Within r²SCAN+rVV10, Ni2Ge (space group P63/mmc) (+0.5% biaxial strain in the (11-20) plane) is found to have a calculated band gap of 0.0 eV.